Computed values

formula & symmetry & system & functional & cubic forces at classical thermal displacements percent of harmonic & four phonon percent of heat carrying phonons scattering & tunnelling percent of conductivity \\
\hline
Ba3MnUS6 & R-3c, #167 & for T = 300 K & r²SCAN+rVV10 & 18 & 4 & 11 \\
K2MoO2(P2O7) & C2/c, #15 & for T = 300 K & r²SCAN & 14 & 24 & 44 \\